Tl4YAc3S8 [R-3m] | r2SCAN+rVV10 | nearest neighbours (Y–S): 2.81 Å | nearest neighbours (Ac–S): 2.96 Å | nearest neighbours (Tl–S): 3.24 Å
CsTl2RhF6 [P21/c] | r2SCAN | nearest neighbours (Rh–F): 1.99 Å | nearest neighbours (Tl–F): 2.65 Å | nearest neighbours (Cs–F): 2.89 Å
Ba5PdAu [C2/c] | r2SCAN | nearest neighbours (Ba–Pd): 3.02 Å | nearest neighbours (Ba–Au): 3.16 Å
SrHgTi2O6 [C2/c] | r2SCAN | nearest neighbours (Ti–O): 1.76 Å | nearest neighbours (Hg–O): 2.03 Å | nearest neighbours (Sr–O): 2.49 Å
Sc6AuGa3 [P21/m] | r2SCAN | nearest neighbours (Sc–Au): 2.66 Å | nearest neighbours (Sc–Ga): 2.69 Å | nearest neighbours (Sc–Sc): 2.97 Å
Ca2Ni5Cu5 [Pmmm] | r2SCAN | nearest neighbours (Ni–Cu): 2.42 Å | nearest neighbours (Cu–Cu): 2.47 Å | nearest neighbours (Ca–Cu): 2.81 Å
NaVP2Se6 [C2] | r2SCAN+rVV10 | nearest neighbours (P–Se): 2.20 Å | nearest neighbours (V–Se): 2.51 Å | nearest neighbours (Na–Se): 2.93 Å
Sr12RhBi6 [R-3] | r2SCAN+rVV10 | nearest neighbours (Sr–Rh): 2.94 Å | nearest neighbours (Sr–Bi): 3.30 Å
Y2MgRu2 [P4/mbm] | r2SCAN | nearest neighbours (Ru–Ru): 2.52 Å | nearest neighbours (Mg–Ru): 2.81 Å | nearest neighbours (Y–Ru): 2.90 Å
C13H16N4O4S [P-1] | r2SCAN+rVV10 | nearest neighbours (C–C): 1.35 Å | nearest neighbours (C–S): 1.70 Å
TlAg2AsO4 [I-42m] | r2SCAN | nearest neighbours (As–O): 1.70 Å | nearest neighbours (Ag–O): 2.35 Å | nearest neighbours (Tl–O): 2.92 Å
tetragonal KHF2 | r2SCAN | nearest neighbours (H–F): 1.14 Å | nearest neighbours (K–F): 2.74 Å
Ho4Po3S4 [C2/m] | r2SCAN+rVV10 | nearest neighbours (Ho–S): 2.65 Å | nearest neighbours (Po–Po): 3.00 Å | nearest neighbours (Ho–Po): 3.15 Å
La2ZnMnO6 [R-3] | r2SCAN+U | nearest neighbours (Mn–O): 1.90 Å | nearest neighbours (Zn–O): 2.06 Å | nearest neighbours (La–O): 2.42 Å
Gd2CI2 [P-3m1] | r2SCAN+rVV10 | nearest neighbours (Gd–C): 2.62 Å | nearest neighbours (Gd–I): 3.13 Å
BaAgScTe3 [P21/m] | r2SCAN+rVV10 | nearest neighbours (Ag–Te): 2.81 Å | nearest neighbours (Sc–Te): 2.92 Å | nearest neighbours (Ba–Te): 3.45 Å